Simulation summary

| Formula | Space group | Case | Method | Remark | Result |
|---|---|---|---|---|---|
| bixbyite In2O3 | Ia-3 | P on In's site, site 24d at 0.28 0 0.25, in the growth that favours it most | r2SCAN with HSE06 band edges | further charges may be stable | formation energy for EF in the middle of the band gap -0.94 eV |
| ordered Cd2SnS0.5Te2.5 | P3m1 | on the lattice of Pb4Sn2STe5 | TASK | - | density of states N(E) averaged over approximately EF ± 0.4 eV 0.112 states/eV per atom |
| Y6Fe2Sn | Immm | - | r²SCAN | - | ρλ product along the least favorable axis 63.1 ×10⁻¹⁶ Ω m²; current spin polarisation P 17 % |
| Rb6InP3S14 | C2/c | N_S, site 8f at 0.13 0.39 0.24, in the growth that favours it most | r2SCAN+rVV10 with HSE06 band edges | - | formation energy for EF in the middle of the band gap 2.06 eV |
| AgMn2InTe4 (silver manganese indium telluride) | I-42m | +1.5% biaxial strain in the (001) plane, other dimensions held | HSE | - | softest optical mode frequency at q = 0 (negative if unstable) 41.98 cm^-1 |
| Li4Fe3Nb2V3O16 | P1 | - | r2SCAN+U | - | formation enthalpy -2.40 eV/atom |
| C4H12Br4CuN2 | C2/c | at 12 GPa | HSE06+D3 | - | computed Eg 1.75 eV |
| BaYCuTe2Se | Cmcm | N on Se's site, in the growth that favours it most | r2SCAN+rVV10 with HSE06 band edges | - | formation energy for EF in the middle of the band gap 2.49 eV |
| RbTlSnF6 (rubidium thallium tin fluoride) | P-31c | - | HSE | - | computed Eg 5.18 eV |
| Al2O (aluminum oxide) | Fm-3m | - | r²SCAN | - | maximum magnetic moment on an individual atom 0.51 Bohr magnetons; μ_0M_s 0.26 T; spin polarization ratio at the Fermi energy (absolute value) 38 %; energy of the lowest non-ferromagnetic order relative to the ferromagnetic state 10 meV per magnetic atom |
| Sm3BeCrS7 (samarium beryllium chromium sulfide) | P6_3 | at 300 K | r²SCAN | - | median speed of heat-carrying phonons along the highest-κ direction 2.1 km/s; median lifetime of phonons carrying heat along the best-conducting direction 15 ps |
| Ni2N | P4/mmm | - | r²SCAN | - | bulk elastic modulus 248 GPa |
| CoSbAsO6 | P-31c | - | r2SCAN+U | - | u_rms of Co along c at 298 K 0.077 angstrom; rms vibrational amplitude of cobalt in a direction perpendicular to c at 298 K 0.071 angstrom; u_rms of Sb along c at 298 K 0.069 angstrom; rms vibrational amplitude of antimony in a direction perpendicular to c at 298 K 0.052 angstrom; u_rms of As along c at 298 K 0.063 angstrom; rms vibrational amplitude of arsenic in a direction perpendicular to c at 298 K 0.053 angstrom |
| PrCo2As2 (praseodymium cobalt arsenide) | I4/mmm | - | r²SCAN | - | electronic density of states at the Fermi level N(EF) 0.42 per eV per atom |
| La2ZrIr3Ge4 (lanthanum zirconium iridium germanide) | P-4m2 | - | r²SCAN | - | wavelength of the dip in reflectivity 610 nm; reflectance R(λ_dip) 43 % |
| HfZr6Zn intermetallic | Pm-3 | - | r²SCAN | - | V/N 21.9 Å3/atom |
| ordered GaP0.75As0.25 | Cc | neutral O_i, 32-atom cell, from the pure elements | SevenNet-0 (machine-learned potential) | - | formation enthalpy -1.00 eV |
| Ti4AsTe5 | C2/m | - | r²SCAN | - | bulk elastic modulus 53 GPa |
| Mg2SnGeS6 | R3 | - | HSE12s | - | computed smallest direct gap 2.321 eV |
| KBaPaO4 (potassium barium protactinium oxide) | I4mm | - | r2SCAN + SOC | - | spin-orbit splitting energy Δ0 of the valence band 1.33 eV; valence-band spin-splitting energy 71 meV; linear-in-k valence-band spin-splitting parameter 0.35 eV Å; spin-splitting energy ΔE (CB) 38 meV; spin-splitting coefficient α for conduction electrons 0.16 eV Å |
| CoRuRh6 intermetallic | P4/mmm | - | r²SCAN | - | bulk elastic modulus 273 GPa |
| ScIrGa intermetallic | P-62m | - | r²SCAN | - | average Bader volume per Sc atom 10.5 Å3; average Bader volume per Ir atom 25.4 Å3; average Bader volume per Ga atom 15.0 Å3 |
| Ga2TeSe | P63mc | Sb substituting for Te, under +0.8% of biaxial strain in the (0001) plane, 1 in 8 | rev-vdW-DF2 | - | energy of substitution 1.12 eV |
| BePo | F-43m | - | HSE06+D3 | - | computed Eg 2.07 eV |
| C2H10Ga2Ge4N2O12 | P-1 | - | r2SCAN+rVV10 | - | EFG Vzz (N) 2.47 ×10²¹ V/m²; EFG asymmetry parameter η at the N site 0.69; magnitude of CQ(N) 1.22 MHz; maximum nitrogen nuclear quadrupole resonance (NQR) frequency 1.13 MHz; EFG Vzz (Ga) -3.26 ×10²¹ V/m²; EFG asymmetry parameter η at the Ga site 0.42 |
| AlPb/a-Al2O3 | - | - | r2SCAN with HSE06 band edges | a learned potential made the glass; doubtful | Schottky barrier Φp 4.63 eV |
| CH5NaO6P2 | P2_1/c | - | r2SCAN+rVV10 shifted to the HSE06 gap | - | long-wavelength index of refraction 1.56; ε∞ 2.44; index of refraction n for 589 nm light 1.57; long-wavelength refractive-index anisotropy 0.042; birefringence at a wavelength of 589 nm 0.044; Abbe number (νd) 77 |
| Mn2Au5 | C2/m | - | r²SCAN | - | elastic tensor component C44 65.0 GPa; elastic tensor component C55 35.2 GPa; elastic tensor component C66 60.9 GPa; elastic tensor component C15 -0.1 GPa; elastic tensor component C25 -4.5 GPa; elastic tensor component C35 2.4 GPa |
| Sc6S5 | C2/m | (10-1) surface, ending in Sc6S5 over Sc6S5 | r²SCAN | - | surface energy per unit area 0.70 J m-2 |
| Li3Nb2VO6 (lithium niobium vanadium oxide) | C2/m | - | HSE | - | highest V on-site moment magnitude within atom-centered spheres 1.54 Bohr magnetons |
| La2AsTe | P4/mmm | on the lattice of La2AsSe | r²SCAN | - | computed Eg 0.00 eV |
| LiO(0001) on a KNO3(11-20) substrate | - | - | r2SCAN+rVV10 with HSE06 band edges | - | valence band lineup (LiO measured from KNO3) 2.47 eV; conduction band lineup (LiO measured from KNO3) 1.78 eV |